Compound; Space group; Functional; Energy of mixing from SrSn2Sb2 and SrSn2As2 in the R-3m structure [meV/atom]
SrSn₂SbAs; #12; vdW-DF-cx; 16.08